Computed values

formula; space group; method; result
tetragonal LaHgGa₂Al₄; P4/mmm; DFT (PBEsol); unit cell volume (8 atoms) 160.7 Å³
rhombohedral PdCuSn₆; R-3; HSE06 hybrid DFT; "unit cell volume (hexagonal axes) 572.7 Å³; number of atoms in the cell 24"
TaSi7C8; R3m; PET-MAD-S 1.6 (machine-learned potential); "unit cell volume (hexagonal axes) 518.7 Å³; number of atoms in the cell 48"
triclinic AuMo₃SeI₅; P-1; r2SCAN meta-GGA; "unit cell volume 683.2 Å³; number of formula units Z 2; volume per atom 34.16 Å³"
LuScCCl2; P2/m; optB88-vdW; unit cell volume (Z = 2) 189.9 Å³
trigonal CV₂; P-3m1; MACE-MPA-0 (machine-learned potential); "unit cell volume 32.68 Å³; number of atoms in the cell 3"
orthorhombic BaYAgTe₃; Cmcm; BLYP; unit cell volume (Z = 4) 850.4 Å³
rhombohedral BaCaPCl; R3m; r2SCAN+rVV10; unit cell volume (hexagonal axes, Z = 3) 357.6 Å³